DFT results

1. rhombohedral bismuth selenochloride (BiSeCl) in R3m: PBEsol+D3(BJ) volume of the conventional unit cell (hexagonal axes) 249.1 Å³, number of formula units Z 3
2. tetragonal NiCuAl₃ in I4mm: PET-OMat-S (machine-learned potential) cell volume V 134.9 Å³, number of atoms in the cell 10
3. Mg2Ir2Li3Zn in C222: PBEsol volume of the conventional unit cell 225.7 Å³, number of atoms in the cell 16
4. monoclinic NbNi in P2₁/m: HSE06 cell volume V (4 atoms) 55.86 Å³